Calculated properties

- AlB<sub>2</sub>Ni<sub>2</sub> [Cmmm]: r²SCAN net magnetic moment 0.00 μB/formula unit
- CsPt<sub>50</sub> [I4/m]: GGA-PBEsol magnetic moment per formula unit 0.00 μB
- CoFeO<sub>5</sub>V [C2/c]: r²SCAN+U magnetic moment 0.00 μB per formula unit
- ZnFe2Se4 [C2/m]: optB88-vdW (remark: another spin order may be lower) total magnetic moment 1.91 μB/formula unit
- Si<sub>4</sub>Sn [Cmcm]: r²SCAN total magnetic moment 0.00 μB/formula unit
- Bi<sub>3</sub>CsTi<sub>3</sub> [Immm]: r²SCAN (remark: the magnetic order is undecided) magnetic moment 4.00 μB/formula unit
- MgNb2O6 [P-3]: r²SCAN net moment 0.00 μB/formula unit
- AuBiLi<sub>2</sub>Se<sub>3</sub> [Cc]: r²SCAN+rVV10 total spin moment per formula unit 0.00 μB
- Au<sub>9</sub>Cd<sub>13</sub>Eu<sub>4</sub> [P-6m2]: PBE+U (remark: another spin order may be lower) magnetic moment 28.68 μB/formula unit
- cubic Cs2 F6 K1 Ti1 [Fm-3m]: r²SCAN (remark: the magnetic order is undecided) net moment 1.0 μB/formula unit
- SrHgNpI6 [P312]: r²SCAN+rVV10 net moment 0.00 μB/formula unit
- Ga<sub>3</sub>InN<sub>4</sub> [P-43m]: r²SCAN total magnetic moment per formula unit 0.00 μB
- Mg2NiIrO6 [R3]: r²SCAN+U total spin moment 1.0 μB/formula unit
- Co<sub>4</sub>Ge<sub>3</sub>Zn<sub>3</sub> [I4/mmm]: r²SCAN total magnetic moment 0.00 μB per formula unit
- NaCrTe2 [Fd-3m]: r²SCAN+rVV10 net magnetisation 3.0 μB per formula unit
- KMnSe<sub>2</sub> [R3m]: GGA-PBEsol (remark: not the ground state) total magnetic moment per formula unit 4.0 μB
- F<sub>6</sub>MoW [R-3]: r²SCAN+U total magnetic moment 0.00 μB/formula unit
- AcInNi [C2/m]: r²SCAN net magnetic moment 0.00 μB/formula unit
- Ca6HfO8 [Fm-3m]: HSE magnetic moment per formula unit 0.00 μB
- BBrMg<sub>2</sub>N<sub>2</sub> [P-6m2]: r²SCAN net magnetic moment 0.00 μB/formula unit
- BrOY [P4/nmm]: rev-vdW-DF2 total magnetic moment 0.00 μB/formula unit
- CoNb<sub>4</sub>PtW<sub>2</sub> [R-3m]: r²SCAN (remark: another spin order may be lower) net moment per formula unit 1.05 μB
- As<sub>2</sub>Ba<sub>3</sub>O<sub>12</sub>Tc<sub>3</sub> [P31m]: r²SCAN total magnetic moment per formula unit 0.00 μB
- Be<sub>2</sub>MgN<sub>2</sub> [P6<sub>3</sub>/mmc]: r²SCAN magnetic moment 0.00 μB/formula unit
- NaYF4 [P3]: GGA-PBE total spin moment per formula unit 0.00 μB
- VPtSe3Te [Pm]: r²SCAN+D3(BJ) (remark: another spin order may be lower) magnetic moment per formula unit 0.99 μB
- 3C-CGe: r²SCAN total spin moment per formula unit 0.00 μB
- CrMnSe<sub>2</sub> [P-3m1]: LDA (remark: not the ground state; doubtful: the cell isn't fully relaxed) magnetic moment 0.00 μB/formula unit
- orthorhombic Co5 Ir1 Mo1 W1 [Amm2]: LDA total magnetic moment 0.00 μB/formula unit
- Ir2Al3 [P-3m1]: r²SCAN total spin moment 0.00 μB per formula unit
- Mn6PtPd [Fm-3m]: WC (remark: another spin order may be lower) total spin moment 2.95 μB/formula unit
- HgTl<sub>3</sub> [R-3m]: r²SCAN+rVV10 magnetic moment 0.00 μB per formula unit